DFT results

Formula; Symmetry; System; Method; Remark; Result
monoclinic GaNaH3BP2O10; C2/c; conduction electrons; HSE06 + SOC; -; "maximum PF/τ at room temperature 3.0 ×10¹⁰ W/(m K² s); maximum PF/τ at 600 K 8.4 ×10¹⁰ W/(m K² s); maximum PF/τ at 900 K 16 ×10¹⁰ W/(m K² s)"
orthorhombic Ba3SiO; Imma; conduction electrons; r²SCAN + SOC; The undoped crystal's own electrons and holes change the coefficient by 10 μV/K or more up to 10¹⁸ per cm³ at 300 K, up to 10¹⁹ at 600 K and up to 10²⁰ at 900 K, and the second set's often at heavier doping and lower temperature too. Those values hang on the gap, and on giving electrons and holes the same relaxation time. r2SCAN usually makes a gap too narrow. HSE06 gives these bands a gap of 0.34 eV; "largest ratio of power factor to scattering time at room temperature with a thermopower of at least 100 μV/K in magnitude 5.2 ×10¹⁰ W/(m K² s); largest ratio of power factor to scattering time at 900 K with a thermopower of at least 100 μV/K in magnitude 33 ×10¹⁰ W/(m K² s)"
alpha-sodium aluminum hexahydride; -; conduction electrons; r²SCAN + SOC; -; "largest ratio of power factor to scattering time at 600 K with a thermopower of at least 100 μV/K in magnitude 7.4 ×10¹⁰ W/(m K² s); largest ratio of power factor to scattering time at 900 K with a thermopower of at least 100 μV/K in magnitude 17 ×10¹⁰ W/(m K² s)"
Sr3Al2MoO9; P-3m1; electrons; HSE06 + SOC; -; "maximum PF/τ at room temperature 32 ×10¹⁰ W/(m K² s); maximum PF/τ at 600 K 53 ×10¹⁰ W/(m K² s); maximum PF/τ at 900 K 60 ×10¹⁰ W/(m K² s)"
tetragonal ZnSnAs2 (zinc tin arsenide); P-4m2; holes; r²SCAN + SOC; The undoped crystal's own electrons and holes change the coefficient by 10 μV/K or more up to 10¹⁸ per cm³ at 300 K, up to 10¹⁹ at 600 K and up to 10²⁰ at 900 K, and the second set's often at heavier doping and lower temperature too. Those values, of which some even have their sign reversed, hang on the gap, and on giving electrons and holes the same relaxation time. r2SCAN usually makes a gap too narrow. HSE06 gives these bands a gap of 0.42 eV; "largest ratio of power factor to scattering time at room temperature with a thermopower of at least 100 μV/K in magnitude 6.0 ×10¹⁰ W/(m K² s); largest ratio of power factor to scattering time at 600 K with a thermopower of at least 100 μV/K in magnitude 28 ×10¹⁰ W/(m K² s)"
CaSn4Se5; Immm; holes; HSE06 + SOC; -; "largest ratio of power factor to scattering time at room temperature with a thermopower of at least 100 μV/K in magnitude 2.9 ×10¹⁰ W/(m K² s); largest ratio of power factor to scattering time at 600 K with a thermopower of at least 100 μV/K in magnitude 16 ×10¹⁰ W/(m K² s)"
Ag3BiCd2O6; C2/m; holes; HSE06 + SOC; -; "maximum PF/τ at room temperature 36 ×10¹⁰ W/(m K² s); maximum PF/τ at 600 K 64 ×10¹⁰ W/(m K² s); maximum PF/τ at 900 K 79 ×10¹⁰ W/(m K² s)"
SrGeF6; Fm-3m; electrons; r²SCAN + SOC; -; "maximum PF/τ at room temperature 3.3 ×10¹⁰ W/(m K² s); maximum PF/τ at 600 K 9.1 ×10¹⁰ W/(m K² s); maximum PF/τ at 900 K 16 ×10¹⁰ W/(m K² s)"
tetragonal AlGaCu2Te4; I-4; conduction electrons; HSE06 + SOC; -; "maximum PF/τ at room temperature 6.5 ×10¹⁰ W/(m K² s); maximum PF/τ at 600 K 22 ×10¹⁰ W/(m K² s); maximum PF/τ at 900 K 38 ×10¹⁰ W/(m K² s)"
orthorhombic Au7Rb3; Cmmm; holes; HSE06 + SOC; -; maximum PF/τ at 900 K 0.060 ×10¹⁰ W/(m K² s)
rhombohedral Bi3O7As; R3m; holes; r²SCAN + SOC; -; "maximum PF/τ at room temperature 23 ×10¹⁰ W/(m K² s); maximum PF/τ at 600 K 39 ×10¹⁰ W/(m K² s); maximum PF/τ at 900 K 45 ×10¹⁰ W/(m K² s)"
tetragonal potassium azide; -; conduction electrons; HSE06 + SOC; -; "maximum PF/τ at room temperature 7.7 ×10¹⁰ W/(m K² s); maximum PF/τ at 600 K 26 ×10¹⁰ W/(m K² s); maximum PF/τ at 900 K 43 ×10¹⁰ W/(m K² s)"
triclinic SnPdAg2F8; P-1; conduction electrons; r²SCAN + SOC; The undoped crystal's own electrons and holes change the coefficient by 10 μV/K or more up to 10¹⁸ per cm³ at 900 K, and the second set's often at heavier doping and lower temperature too. Those values hang on the gap, and on giving electrons and holes the same relaxation time. r2SCAN usually makes a gap too narrow. HSE06 gives these bands a gap of 2.94 eV; "maximum PF/τ at room temperature 11 ×10¹⁰ W/(m K² s); maximum PF/τ at 600 K 14 ×10¹⁰ W/(m K² s); maximum PF/τ at 900 K 12 ×10¹⁰ W/(m K² s)"
tetragonal Hg2Ag2BaO4; P4/nbm; conduction electrons; HSE06 + SOC; -; "maximum PF/τ at room temperature 2.3 ×10¹⁰ W/(m K² s); maximum PF/τ at 600 K 6.9 ×10¹⁰ W/(m K² s); maximum PF/τ at 900 K 13 ×10¹⁰ W/(m K² s)"
Yb3PbO; Pm-3m; electrons; r²SCAN + SOC; The undoped crystal's own electrons and holes change the coefficient by 10 μV/K or more up to 10²¹ per cm³ at 300 K, up to 10²¹ at 600 K and up to 10²¹ at 900 K, and the second set's often at heavier doping and lower temperature too. Those values hang on the overlap, and on giving electrons and holes the same relaxation time. r2SCAN can close a real gap; "maximum PF/τ at room temperature 9.7 ×10¹⁰ W/(m K² s); maximum PF/τ at 600 K 32 ×10¹⁰ W/(m K² s); maximum PF/τ at 900 K 74 ×10¹⁰ W/(m K² s)"
CdSeO4·H2O; P21/c; holes; r²SCAN + SOC; -; "maximum PF/τ at room temperature 5.6 ×10¹⁰ W/(m K² s); maximum PF/τ at 600 K 7.7 ×10¹⁰ W/(m K² s); maximum PF/τ at 900 K 8.6 ×10¹⁰ W/(m K² s)"
monoclinic Nd2O4; C2/m; conduction electrons; DFT-HSE06; -; maximum PF/τ at room temperature 8.3 ×10¹⁰ W/(m K² s)
tetragonal Ba3Si4; P4_2/mnm; conduction electrons; HSE06 + SOC; -; largest ratio of power factor to scattering time at room temperature with a thermopower of at least 100 μV/K in magnitude 3.4 ×10¹⁰ W/(m K² s)
monoclinic ScCuTe2; C2/m; holes; HSE06 + SOC; -; "maximum PF/τ at room temperature 4.3 ×10¹⁰ W/(m K² s); maximum PF/τ at 600 K 13 ×10¹⁰ W/(m K² s); maximum PF/τ at 900 K 24 ×10¹⁰ W/(m K² s)"
half-Heusler BiIrHf; -; holes; r²SCAN + SOC; The undoped crystal's own electrons and holes change the coefficient by 10 μV/K or more up to 10¹⁹ per cm³ at 300 K, up to 10²⁰ at 600 K and up to 10²⁰ at 900 K, and the second set's often at heavier doping and lower temperature too. Those values, of which some even have their sign reversed, hang on the gap, and on giving electrons and holes the same relaxation time. HSE06 gives these bands no gap; "maximum PF/τ at room temperature 6.6 ×10¹⁰ W/(m K² s); maximum PF/τ at 600 K 25 ×10¹⁰ W/(m K² s); maximum PF/τ at 900 K 51 ×10¹⁰ W/(m K² s)"
trigonal Na2N2H18B12; P-3m1; conduction electrons; HSE06 + SOC; -; "maximum PF/τ at room temperature 2.9 ×10¹⁰ W/(m K² s); maximum PF/τ at 600 K 7.9 ×10¹⁰ W/(m K² s); maximum PF/τ at 900 K 14 ×10¹⁰ W/(m K² s)"
triclinic Au2BaGeSeS3; P1; holes; HSE06 + SOC; -; "maximum PF/τ at room temperature 3.4 ×10¹⁰ W/(m K² s); maximum PF/τ at 600 K 9.0 ×10¹⁰ W/(m K² s); maximum PF/τ at 900 K 15 ×10¹⁰ W/(m K² s)"
Ag2Ga2Se3S; C2; electrons; r²SCAN + SOC; -; "maximum PF/τ at room temperature 1.4 ×10¹⁰ W/(m K² s); maximum PF/τ at 600 K 3.8 ×10¹⁰ W/(m K² s); maximum PF/τ at 900 K 6.8 ×10¹⁰ W/(m K² s)"
Co2Si-type distrontium germanide; -; conduction electrons; r²SCAN + SOC; The undoped crystal's own electrons and holes change the coefficient by 10 μV/K or more up to 10¹⁹ per cm³ at 900 K, and the second set's often at heavier doping and lower temperature too. Those values hang on the gap, and on giving electrons and holes the same relaxation time. r2SCAN usually makes a gap too narrow; "maximum PF/τ at 600 K 26 ×10¹⁰ W/(m K² s); maximum PF/τ at 900 K 39 ×10¹⁰ W/(m K² s)"